Task: estimate the Stillinger-Weber (force field) result for monoclinic ordered HgS0.8Se0.2 (#8).
Answer: unit cell volume (20 atoms) 513.8 Å³

Q: What does r²SCAN give for rhombohedral Zr8O2N7 (#166)?
A: The unit cell volume (hexagonal axes) is 624.2 Å³, the number of atoms in the cell is 51 and the volume per atom is 12.24 Å³.

Q: What does PET-OMat-S (machine-learned potential) give for α-LiAlO2 (R-3m)?
A: The unit cell volume (hexagonal axes) is 99.06 Å³, the number of atoms in the cell is 12 and the volume per atom is 8.255 Å³.

Task: estimate the PBEsol result for Na4Pd3AuPb4 (C222).
Answer: unit cell volume (24 atoms) 536.8 Å³

Q: What does r²SCAN give for orthorhombic MgAg6Al5 (#65)?
A: The unit cell volume is 398.6 Å³, the number of atoms in the cell is 24 and the volume per atom is 16.61 Å³.

Q: What does r2SCAN+rVV10 give for MgSb2O6 (P-31m)?
A: The unit cell volume (Z = 1) is 113.9 Å³ and the volume per atom is 12.66 Å³.

Q: What does r2SCANh give for orthorhombic LaZn3As3 (#62)?
A: The unit cell volume (Z = 4) is 597.8 Å³.

Q: What does vdW-DF-cx give for hexagonal P4O10 (#161)?
A: The unit cell volume (hexagonal axes) is 1245 Å³ and the number of atoms in the cell is 84.

Q: What does MACE-MPA-0 (machine-learned potential) give for orthorhombic DyNiAl2 (#63)?
A: The unit cell volume is 285.4 Å³ and the number of atoms in the cell is 16.

Q: What does r2SCAN+rVV10 give for Ge5Te4Se (I4/mmm)?
A: The unit cell volume (20 atoms) is 507.2 Å³.

Q: What does r2SCAN+U give for tetragonal KMnF3 (#140)?
A: The unit cell volume (Z = 4) is 293.0 Å³ and the volume per atom is 14.65 Å³.

Task: estimate the r²SCAN result for tetragonal TaMoN (#129).
Answer: unit cell volume 74.00 Å³ and number of atoms in the cell 6

Q: What does SevenNet-l3i5+D3(BJ) (machine-learned potential) give for Rb2CaH2Cl2 (P4/mmm)?
A: The unit cell volume is 201.3 Å³ and the number of formula units Z is 1.

Q: What does r²SCAN give for orthorhombic VWSi4 (#65)?
A: The unit cell volume (12 atoms) is 156.6 Å³.

Q: What does PBE give for orthorhombic MgSiP2 (#33)?
A: The unit cell volume is 344.4 Å³, the number of formula units Z is 4 and the volume per atom is 21.53 Å³.

Q: What does r²SCAN give for cubic BaRhSi (#198)?
A: The unit cell volume is 292.9 Å³ and the number of atoms in the cell is 12.

Q: What does r²SCAN give for orthorhombic MgIrZn (#62)?
A: The unit cell volume (Z = 4) is 178.9 Å³.

Q: What does vdW-DF3-opt1 give for tetragonal Ga4BAs5 (#82)?
A: The unit cell volume is 408.7 Å³ and the number of atoms in the cell is 20.

Task: estimate the LDA result for monoclinic ordered In0.25Ga0.75As (#8).
Answer: unit cell volume 379.5 Å³ and number of atoms in the cell 16

Q: What does PBE+D3 give for trigonal ordered SnSe0.25S1.75 (#156)?
A: The unit cell volume (12 atoms) is 285.3 Å³.

Q: What does r2SCAN+U give for monoclinic V2O3F (#7)?
A: The unit cell volume (Z = 2) is 124.0 Å³.

Q: What does PBEsol give for CdTe?
A: The unit cell volume is 273.7 Å³, the number of atoms in the cell is 8 and the volume per atom is 34.21 Å³.

Task: estimate the r²SCAN result for monoclinic Pd5Cu (#12).
Answer: unit cell volume 173.5 Å³ and number of formula units Z 2

Task: estimate the LDA result for monoclinic SrV2O6 (#12).
Answer: unit cell volume (Z = 2) 221.7 Å³